* C14H18N12NiO8 [P-1, #2]: r²SCAN+rVV10 average Bader charge of Ni 1.34 e, average Bader charge of C 0.77 e, average Bader charge of O -1.26 e, average Bader charge of N -0.70 e, average Bader charge of H 0.35 e
* YFe6Sn6 [Immm, #71]: r2SCAN meta-GGA average Bader charge of Y 1.53 e, average Bader charge of Fe 0.01 e, average Bader charge of Sn -0.26 e
* Be2Si2AsP3 [C2, #5]: r2SCAN meta-GGA average Bader charge of Be 1.59 e, average Bader charge of Si 1.97 e, average Bader charge of As -1.53 e, average Bader charge of P -1.87 e
* Sr3Ag2Au3 [Cmcm, #63]: r2SCAN meta-GGA average Bader charge of Sr 1.39 e, average Bader charge of Ag -0.45 e, average Bader charge of Au -1.09 e